Calculated properties

Within r²SCAN, Ca2Ag3TaO6 [C2/m] is found to have a vibrational entropy (50 K) of 44 J/(mol K), a vibrational entropy (100 K) of 109 J/(mol K), a vibrational entropy (200 K) of 222 J/(mol K), a vibrational entropy (298 K) of 312 J/(mol K), a vibrational entropy (600 K) of 498 J/(mol K) and a vibrational entropy (1000 K) of 646 J/(mol K).
BaCrSn2F8 [P-1] was studied in r2SCAN+U+rVV10, where its vibrational entropy (50 K) equals 44 J/(mol K), its vibrational entropy (100 K) equals 125 J/(mol K), its vibrational entropy (200 K) equals 264 J/(mol K), its vibrational entropy (298 K) equals 366 J/(mol K), its vibrational entropy (600 K) equals 563 J/(mol K) and its vibrational entropy (1000 K) equals 713 J/(mol K).
Within r2SCAN+rVV10, tetragonal MgAl2Se4 [I-42m, tetragonal] is found to have a vibrational entropy (50 K) of 25.9 J/(mol K), a vibrational entropy (100 K) of 74.2 J/(mol K), a vibrational entropy (200 K) of 156.8 J/(mol K), a vibrational entropy (298 K) of 217.0 J/(mol K), a vibrational entropy (600 K) of 331.8 J/(mol K) and a vibrational entropy (1000 K) of 420.0 J/(mol K).
monoclinic NbBr4 [C2/m, monoclinic] was studied in r2SCAN+rVV10, where its vibrational entropy (50 K) equals 34.5 J/(mol K), its vibrational entropy (100 K) equals 84.0 J/(mol K), its vibrational entropy (200 K) equals 155.5 J/(mol K), its vibrational entropy (298 K) equals 202.0 J/(mol K), its vibrational entropy (600 K) equals 287.5 J/(mol K) and its vibrational entropy (1000 K) equals 350.5 J/(mol K).
Within r²SCAN, TiGeO4 [I-4m2] is found to have a vibrational entropy (50 K) of 2.4 J/(mol K), a vibrational entropy (100 K) of 15.6 J/(mol K), a vibrational entropy (200 K) of 52.8 J/(mol K), a vibrational entropy (298 K) of 90.0 J/(mol K), a vibrational entropy (600 K) of 175.8 J/(mol K) and a vibrational entropy (1000 K) of 247.2 J/(mol K).
Within r²SCAN, monoclinic Lu2ZnO4 [C2/m, monoclinic] is found to have a vibrational entropy (50 K) of 14.7 J/(mol K), a vibrational entropy (100 K) of 47.6 J/(mol K), a vibrational entropy (200 K) of 112.0 J/(mol K), a vibrational entropy (298 K) of 163.1 J/(mol K), a vibrational entropy (600 K) of 271.6 J/(mol K) and a vibrational entropy (1000 K) of 357.7 J/(mol K).
orthorhombic Ge2ON2 [Imm2, orthorhombic] was studied in r²SCAN, where its vibrational entropy (50 K) equals 4.0 J/(mol K), its vibrational entropy (100 K) equals 17.5 J/(mol K), its vibrational entropy (200 K) equals 50.0 J/(mol K), its vibrational entropy (298 K) equals 79.0 J/(mol K), its vibrational entropy (600 K) equals 147.5 J/(mol K) and its vibrational entropy (1000 K) equals 206.0 J/(mol K).
Within r²SCAN, ScSi4B18C [C2/m] is found to have a vibrational entropy (50 K) of 5 J/(mol K), a vibrational entropy (100 K) of 26 J/(mol K), a vibrational entropy (200 K) of 103 J/(mol K), a vibrational entropy (298 K) of 199 J/(mol K), a vibrational entropy (600 K) of 480 J/(mol K) and a vibrational entropy (1000 K) of 749 J/(mol K).